Computed values

Formula	Space group	System	Method	Remark	Result
Cu4Ru	I4/mmm, No. 139	-	PET-MAD-S 1.6 (machine-learned potential)	-	lowest zone-center optical phonon frequency (negative if imaginary) 102.1 1/cm
Li2Mg2O12S3	Pbcn, No. 60	-	r2SCAN	-	conduction-band effective mass along c 0.55 m_e; electron effective mass along the a axis 0.60 m_e; me* along b 0.60 m_e
Ag2Br9NpRb3	P-3m1, No. 164	-	r²SCAN+U	-	volume 35.5 Å3/atom
Cu2NiS4Ta	P-42m, No. 111	-	r²SCAN+rVV10	-	volume 19.9 Å3/atom
CoGa4Rh2Y	R-3m, No. 166	-	r2SCAN	-	rhodium electric field gradient (Vzz) -1.56 ×10²¹ V/m²; Rh quadrupolar asymmetry parameter ηQ 0.11
MgV4O5	C2/m	-	r²SCAN+U	-	bulk modulus 139 GPa
ordered NbS1.25Se0.75	Cm, No. 8	on the lattice of Mo4S5Se3	LDA	-	density of electronic states g(E) within roughly 0.4 eV on either side of the Fermi level 0.715 states/eV per atom
CaSn5Sr2	Cmcm, No. 63	-	r2SCAN	-	electronic density of states at the Fermi level N(EF) 0.38 per eV per atom
AgTa2F12	P-1	-	r²SCAN+rVV10	-	net spin moment 0.07 μ_B/atom
S4Sc3Zr	P2/c, No. 13	-	r2SCAN	-	visible light transmittance of a 10 nm film 62 %; hyperbolic window width 0.00 eV; average interband contribution to Im(ε) in the 800–2500 nm range 29
Al3Cr	C2/m, No. 12	-	r2SCAN	-	electronic density of states at the Fermi level N(EF) 0.38 per eV per atom
Cr4WZr	Pmma, No. 51	-	PET-OMat-S (machine-learned potential)	without LO-TO splitting	ω_max(Γ) 381 1/cm